Calculated properties

Task: estimate the r²SCAN result for YPd$_{5}$In$_{2}$ intermetallic [I4/mmm].
Answer: mean atoms-in-molecules (AIM) basin volume for Y 13.7 Å³, mean atoms-in-molecules (AIM) basin volume for Pd 18.8 Å³ and mean atoms-in-molecules (AIM) basin volume for In 15.6 Å³

Task: estimate the HSE result for Cu$_{3}$TeS$_{3}$Br [R3m].
Answer: computed bandgap 1.95 eV

Task: estimate the r2SCAN+rVV10 and r2SCAN result for strontium aluminum arsenide (Sr$_{5}$Al$_{2}$As$_{6}$) [Pbam].
Answer: average LO phonon energy 24 meV

Q: What does r2SCAN+rVV10 give for Bi$_{6}$Sb$_{4}$SeS [C2/m]?
A: The volume is 29.9 Å^3/atom.

Q: What does r²SCAN give for lutetium rhodium fluoride (LuRhF$_{6}$) [R$\bar{3}$]?
A: The volume is 14.3 Å^3/atom.

Task: estimate the r²SCAN result for Zn$_{2}$HoCeAs$_{2}$O$_{2}$ [P4mm].
Answer: minimum holmium–oxygen bond distance d$_{min}$ 2.24 Å, minimum cerium–oxygen bond distance d$_{min}$ 2.34 Å and minimum zinc–arsenic bond distance d$_{min}$ 2.54 Å

Task: estimate the r²SCAN result for La2ScIn3 [P4/mmm].
Answer: absorptive part of the interband relative permittivity at 0.5 eV 53, absorptive part of the interband relative permittivity at 0.75 eV 42, absorptive part of the interband relative permittivity at 1 eV 38, absorptive part of the interband relative permittivity at 1.25 eV 37, absorptive part of the interband relative permittivity at 1.5 eV 30 and absorptive part of the interband relative permittivity at 2 eV 20

Q: What does r²SCAN give for CuCaP$_{2}$O$_{7}$ [P$\bar{1}$]?
A: The bulk modulus is 86 GPa.